{"compound": "HgMg2Se3", "space_group": "No. 9", "system": "H interstitial (H_i)", "method": "DFT-HSE06", "ε(+1/-1) − Ev [eV]": 1.87, "Ec − ε(+1/-1) [eV]": 0.33}
{"compound": "CaO3Sr2", "space_group": "No. 164", "system": "O-site F (F_O), Wyckoff 2d, x = 1/3, y = 2/3, z = 0.85", "method": "r2SCAN with HSE06 band edges", "ε(+1/0) − Ev [eV]": 4.84, "Ec − ε(+1/0) [eV]": 0.03}
{"compound": "Hf2N2O", "space_group": "No. 1", "system": "N-site C (C_N), 1a (0.98, 0.2, 0.92)", "method": "r2SCAN with HSE06 band edges", "ε(+1/0) − Ev [eV]": 0.83, "Ec − ε(+1/0) [eV]": 2.34, "ε(0/-1) − Ev [eV]": 1.26, "Ec − ε(0/-1) [eV]": 1.91}
{"compound": "wurtzite-kesterite Ag2S4SiZn", "system": "Zn-site Li (Li_Zn)", "method": "r2SCAN with HSE06 band edges", "ε(0/-1) − Ev [eV]": 0.17, "Ec − ε(0/-1) [eV]": 2.78}
{"compound": "AsK2Mg2P", "space_group": "No. 99", "system": "K vacancy (V_K), 1a (0, 0, 0)", "method": "DD-RSH-CAM", "ε(0/-1) − Ev [eV]": 0.15, "Ec − ε(0/-1) [eV]": 2.54}
{"compound": "chalcopyrite CdP2Si", "system": "Si-on-P antisite defect (Si_P)", "method": "DFT-HSE06", "ε(+1/0) − Ev [eV]": 0.31, "Ec − ε(+1/0) [eV]": 1.70, "ε(0/-1) − Ev [eV]": 0.80, "Ec − ε(0/-1) [eV]": 1.21}
{"compound": "CaO6V2", "space_group": "No. 12", "system": "Ca-site Li (Li_Ca)", "method": "DD-RSH-CAM", "remark": "further charges may be stable", "ε(0/-1) − Ev [eV]": 2.25, "Ec − ε(0/-1) [eV]": 4.16}
{"compound": "Pd(IO3)2", "space_group": "Pbca", "system": "interstitial Li", "method": "r2SCAN+rVV10 with HSE06 band edges", "remark": "further charges may be stable", "ε(+1/0) − Ev [eV]": 2.11, "Ec − ε(+1/0) [eV]": 0.74}
{"compound": "InAsS3", "space_group": "Cmc21", "system": "As vacancy", "method": "r2SCAN+rVV10 with HSE06 band edges", "remark": "further charges may be stable", "ε(+1/-3) − Ev [eV]": 0.51, "Ec − ε(+1/-3) [eV]": 0.99}
{"compound": "YBS3O12", "space_group": "C2/c", "system": "Ge on B's site", "method": "DFT-HSE06", "ε(+1/-1) − Ev [eV]": 3.56, "Ec − ε(+1/-1) [eV]": 4.01}
{"compound": "luzonite-type Ga3InP4", "system": "Ga vacancy (V_Ga)", "method": "r2SCAN with HSE06 band edges", "remark": "further charges may be stable", "ε(+3/+1) − Ev [eV]": 0.18, "Ec − ε(+3/+1) [eV]": 1.87, "ε(+1/-2) − Ev [eV]": 1.00, "Ec − ε(+1/-2) [eV]": 1.04, "ε(-2/-3) − Ev [eV]": 1.15, "Ec − ε(-2/-3) [eV]": 0.89}
{"compound": "Ca2Sb2O7", "space_group": "Imma", "system": "W on Sb's site, site 4b at 0 0 0.5", "method": "DFT-HSE06", "remark": "further charges may be stable", "ε(+1/0) − Ev [eV]": 3.10, "Ec − ε(+1/0) [eV]": 0.68}
{"compound": "Sb2Te2S", "space_group": "R-3m", "system": "Sn on Sb's site", "method": "r2SCAN+rVV10 with HSE06 band edges", "ε(0/-1) − Ev [eV]": 0.00, "Ec − ε(0/-1) [eV]": 0.46}
{"compound": "CuPt-ordered AsGa2P", "space_group": "No. 160", "system": "As-on-Ga antisite defect (As_Ga), 3a (0, 0, 0)", "method": "DFT-HSE06", "ε(+2/+1) − Ev [eV]": 0.75, "Ec − ε(+2/+1) [eV]": 1.10, "ε(+1/0) − Ev [eV]": 1.08, "Ec − ε(+1/0) [eV]": 0.78}
{"compound": "alpha-Li2O", "system": "O vacancy (V_O)", "method": "DD-RSH-CAM", "remark": "further charges may be stable", "ε(+2/+1) − Ev [eV]": 3.77, "Ec − ε(+2/+1) [eV]": 5.35, "ε(+1/0) − Ev [eV]": 5.38, "Ec − ε(+1/0) [eV]": 3.74}
{"compound": "CaMgGe2O6", "space_group": "C2/c", "system": "Sb on Ge's site", "method": "r2SCAN with HSE06 band edges", "ε(+1/0) − Ev [eV]": 3.48, "Ec − ε(+1/0) [eV]": 1.69, "ε(0/-1) − Ev [eV]": 3.82, "Ec − ε(0/-1) [eV]": 1.35}
{"compound": "sapphire (Al2O3)", "system": "Mg–Zr complex (Mg_Al–Zr_Al)", "method": "DFT-r2SCAN", "ε(0/-1) − Ev [eV]": 5.84, "ε(-1/-2) − Ev [eV]": 7.13}
{"compound": "Ga2S4Zn", "space_group": "No. 111", "system": "S-site F (F_S)", "method": "r2SCAN with HSE06 band edges", "remark": "further charges may be stable", "ε(+1/-1) − Ev [eV]": 2.26, "Ec − ε(+1/-1) [eV]": 0.92}
{"compound": "BiO8P2Y", "space_group": "No. 119", "system": "O-site F (F_O), 8i position, fractional coordinates 0.17, 0, 0.66", "method": "r2SCAN with HSE06 band edges", "remark": "further charges may be stable", "ε(+1/-1) − Ev [eV]": 4.04, "Ec − ε(+1/-1) [eV]": 2.20}
{"compound": "F2O4Pb2S", "space_group": "No. 15", "system": "H interstitial (H_i)", "method": "DFT-HSE06", "ε(+1/-1) − Ev [eV]": 3.29, "Ec − ε(+1/-1) [eV]": 1.76}
{"compound": "α-N4Si3", "space_group": "No. 159", "system": "Si self-interstitial (Si_i)", "method": "DFT-HSE06", "ε(+3/+2) − Ev [eV]": 0.31, "Ec − ε(+3/+2) [eV]": 5.82, "ε(+2/+1) − Ev [eV]": 2.82, "Ec − ε(+2/+1) [eV]": 3.32, "ε(+1/0) − Ev [eV]": 3.54, "Ec − ε(+1/0) [eV]": 2.60}
{"compound": "As2Se3", "space_group": "No. 2", "system": "Se-site F (F_Se), 2i position, fractional coordinates 0.32, 0.78, 0.89", "method": "DD-RSH-CAM", "ε(+1/-1) − Ev [eV]": 1.04, "Ec − ε(+1/-1) [eV]": 1.10}
{"compound": "amorphous ZrO2", "system": "As on Zr's site, mean over sites", "method": "DFT-r2SCAN", "remark": "the same calculation in HSE06 failed its lab check; a learned potential made the glass", "ε(+1/0) − Ev [eV]": 2.50, "ε(0/-1) − Ev [eV]": 1.29, "ε(+1/-1) − Ev [eV]": 1.89}
{"compound": "SbO(AsO4)", "space_group": "P212121", "system": "Sb vacancy", "method": "r2SCAN with HSE06 band edges", "ε(+3/+2) − Ev [eV]": 0.66, "Ec − ε(+3/+2) [eV]": 3.31, "ε(+2/+1) − Ev [eV]": 1.37, "Ec − ε(+2/+1) [eV]": 2.60, "ε(-2/-3) − Ev [eV]": 3.16, "Ec − ε(-2/-3) [eV]": 0.80}
{"compound": "Sr4Zr3TiO12", "space_group": "P-1", "system": "Zr on Sr's site, site 2i at 0.5 0.98 0.74", "method": "DFT-HSE06", "remark": "further charges may be stable", "ε(+2/+1) − Ev [eV]": 3.87, "Ec − ε(+2/+1) [eV]": 0.36}
{"compound": "AlGa7Sb8", "space_group": "No. 216", "system": "Sb-on-Al antisite defect (Sb_Al)", "method": "DFT-HSE06", "remark": "further charges may be stable", "ε(+2/+1) − Ev [eV]": 0.49, "Ec − ε(+2/+1) [eV]": 0.44, "ε(+1/0) − Ev [eV]": 0.88, "Ec − ε(+1/0) [eV]": 0.04}
{"compound": "F3Rh", "space_group": "No. 167", "system": "Li interstitial (Li_i)", "method": "DFT-HSE06", "remark": "further charges may be stable", "ε(+1/0) − Ev [eV]": 2.39, "Ec − ε(+1/0) [eV]": 0.76}
{"compound": "CdHg3S4", "space_group": "No. 31", "system": "Hg self-interstitial (Hg_i)", "method": "DFT-HSE06", "remark": "further charges may be stable", "ε(+2/+1) − Ev [eV]": 0.87, "Ec − ε(+2/+1) [eV]": 0.02, "ε(+1/0) − Ev [eV]": 0.89, "Ec − ε(+1/0) [eV]": 0.00}
{"compound": "O6ScY3", "space_group": "No. 148", "system": "Y vacancy (V_Y)", "method": "r2SCAN with HSE06 band edges", "ε(+1/0) − Ev [eV]": 1.08, "Ec − ε(+1/0) [eV]": 5.14, "ε(-2/-3) − Ev [eV]": 2.07, "Ec − ε(-2/-3) [eV]": 4.15}
{"compound": "melt-quenched amorphous Si0.3636N0.1818O0.4545", "system": "Si-site Nb (Nb_Si), averaged over sites", "method": "DFT-HSE06", "remark": "this method failed its lab check in oxides; a learned potential made the glass; HSE06 spreads holes too much in silica", "ε(+1/0) − Ev [eV]": 2.23, "Ec − ε(+1/0) [eV]": 3.22, "ε(0/-1) − Ev [eV]": 4.13, "Ec − ε(0/-1) [eV]": 1.33}
{"compound": "AuPS4", "space_group": "No. 2", "system": "S-site Br (Br_S), 2i position, fractional coordinates 0.33, 0.97, 0.83", "method": "r2SCAN+rVV10 with HSE06 band edges", "ε(+1/0) − Ev [eV]": 0.78, "Ec − ε(+1/0) [eV]": 1.08, "ε(0/-1) − Ev [eV]": 1.46, "Ec − ε(0/-1) [eV]": 0.40}
{"compound": "fergusonite O4TaTb", "system": "H interstitial (H_i)", "method": "DD-RSH-CAM", "remark": "4f levels left out", "ε(+1/-1) − Ev [eV]": 4.97, "Ec − ε(+1/-1) [eV]": 2.01}